| formula | space group | case | method | result |
|---|---|---|---|---|
| CoPt2Cu3 | Pmmm | +1% biaxial strain in the (001) plane | PET-OMat-S (machine-learned potential) | average volume per atom 13 Å^3/atom |
| SrCaAgBi intermetallic | F-43m | - | HSE06 hybrid DFT | theoretical min. direct gap 0.17 eV; theoretical E$_{gap}$ with SO coupling 0.00 eV |
| melilite-type strontium magnesium disilicate | - | rubidium-on-strontium substitution, 1 out of 8 | r2SCAN meta-GGA | length of lattice vector a 8.065 angstrom; cell length c 5.193 angstrom; average distance from the impurity site to the 8 nearest atoms 2.864 angstrom; relative change in volume per atom 1.867 % |
| titanium palladium arsenide TiPdAs | Pnma | - | r2SCAN meta-GGA | DOS(E$_{F}$) 0.31 per eV per atom |